Calculated properties

According to DFT (PBEsol), Ba$_{5}$Pd$_{4}$S$_{2}$ (barium palladium sulfide) in Immm, no. 71 has a net moment of 0.00 μB/atom.

At the DFT (r2SCAN) level, O$_{5}$ScSiY in C2/c, no. 15 shows a net moment of 0.00 μB/atom.

At the r2SCAN+rVV10 level, scandium diiodide in P6$_{3}$mc, no. 186 shows a net moment of 0.16 μB/atom.

At the DFT (r2SCAN) level, H$_{2}$HfO$_{3}$ in P2$_{1}$/c, no. 14 shows a net moment of 0.00 μB/atom.

At the DFT (r2SCAN) level, Pa$_{8}$ZrS$_{17}$ (protactinium zirconium sulfide) in C2/m, no. 12 shows a net moment of 0.38 μB/atom.

At the DFT (r2SCAN) level, Ti$_{3}$VN$_{4}$ (titanium vanadium nitride) in R-3m, no. 166 shows a net moment of 0.00 μB/atom.

According to DFT (r2SCAN), La3NpO8 in Cmcm has a net moment of 0.00 μB/atom.

At the DFT (r2SCAN) level, GdNi2Zn3 in P6/mmm (remark: the magnetic order is undecided) shows a net moment of 1.28 μB/atom.